We ran r2SCAN+SOC on Ag1 Ga1 Mg2 Te4 (I-42m, no. 121) and found that its volume of the unit cell (16 atoms) is 516.5 Å³.
We ran rev-vdW-DF2 on O1 Pb2 Se1 (P-4m2, no. 115) and found that its volume of the unit cell is 95.96 Å³ and its number of atoms in the cell is 4.
When huntite-type TmAl3(BO3)4 is calculated with r2SCAN+rVV10, the volume of the unit cell (hexagonal axes) is 530.4 Å³, the number of formula units Z is 3 and the volume per atom is 8.840 Å³.
We ran AM05 on As1 K1 Se2 (Cc, no. 9) and found that its volume of the unit cell is 1072 Å³ and its number of formula units Z is 8.
When Ga1 Mg7 (P-6m2, no. 187) is calculated with PET-MAD-S 1.6 (machine-learned potential), the volume of the unit cell (Z = 1) is 172.8 Å³.
When Cu1 S3 Sr1 Yb1 (Cmcm, no. 63) is calculated with r2SCAN meta-GGA, the volume of the unit cell is 515.0 Å³, the number of atoms in the cell is 24 and the volume per atom is 21.46 Å³.
We ran r2SCAN meta-GGA on Cs2 Hg2 K1 Rb1 Te2 (P4222, no. 93) and found that its volume of the unit cell is 672.3 Å³, its number of atoms in the cell is 16 and its volume per atom is 42.02 Å³.
We ran PET-OMat-S (machine-learned potential) on N1 Zr2 (I41/amd, no. 141) and found that its volume of the unit cell is 198.2 Å³ and its number of formula units Z is 4.
We ran DFT (PBEsol) on Bi1 Mn1 S2 (C2/m, no. 12) and found that its volume of the unit cell (8 atoms) is 158.0 Å³ and its volume per atom is 19.75 Å³.
We ran HSE06 hybrid DFT on Au1 Ba1 C4 Cs1 (I4mm, no. 107) and found that its volume of the unit cell is 379.7 Å³ and its number of formula units Z is 2.
When Hf2Sn (P63/mmc) is calculated with DFT-LDA, the volume of the unit cell (Z = 2) is 122.0 Å³.
When Mn2 Na1 O4 (P-1, no. 2) is calculated with r2SCAN+U, the volume of the unit cell is 81.97 Å³, the number of atoms in the cell is 7 and the volume per atom is 11.71 Å³.
When Hg7 Pd3 (Immm, no. 71) is calculated with r2SCAN meta-GGA, the volume of the unit cell is 443.6 Å³ and the number of formula units Z is 2.
When PtPd2 (I4/mmm) is calculated with DFT (PBE), the volume of the unit cell is 92.29 Å³ and the number of formula units Z is 2.
When willemite-II Si3N4 is calculated with PET-MAD-S 1.6+D3(BJ) (machine-learned potential), the volume of the unit cell (Z = 4) is 265.5 Å³.
When cubic AlAs is calculated with PET-OMat-S (machine-learned potential), the volume of the unit cell is 188.4 Å³, the number of formula units Z is 4 and the volume per atom is 23.55 Å³.
We ran HSE06 hybrid DFT on Sr4P3N (Cm) and found that its volume of the unit cell (16 atoms) is 504.3 Å³.
We ran HSE06 hybrid DFT on Ge1 Pd3 Pt3 Si2 (P-62m, no. 189) and found that its volume of the unit cell (Z = 1) is 131.9 Å³ and its volume per atom is 14.65 Å³.
We ran WC on Hg3 Se2 Te1 (P3m1, no. 156) and found that its volume of the unit cell is 371.8 Å³ and its number of atoms in the cell is 12.
We ran WC on Ge1 Si1 Y1 (Cmcm, no. 63) and found that its volume of the unit cell is 243.3 Å³ and its number of formula units Z is 4.
When Cd1 Hg2 S4 Zn1 (P-42m, no. 111) is calculated with MACE-MPA-0 (machine-learned potential), the volume of the unit cell (8 atoms) is 199.9 Å³.
When Br1 Cs2 I1 O1 Rb2 (I4mm, no. 107) is calculated with MACE-MPA-0 (machine-learned potential), the volume of the unit cell is 600.3 Å³ and the number of atoms in the cell is 14.
When Ag5ZnAs (P4/mmm) is calculated with PET-OMat-S (machine-learned potential), the volume of the unit cell (7 atoms) is 131.5 Å³ and the volume per atom is 18.79 Å³.
We ran DFT-LDA on TiNbAl2 (P4/mmm) and found that its volume of the unit cell is 62.25 Å³, its number of atoms in the cell is 4 and its volume per atom is 15.56 Å³.